Simulation summary

crystal; symmetry; system; theory; (+1/0) level relative to the valence band maximum [eV]; (+1/0) level's depth below the conduction band minimum [eV]
orthorhombic CaMgB14; Imma, #74; H_i defect; r²SCAN with HSE06 band edges; 1.74; 0.03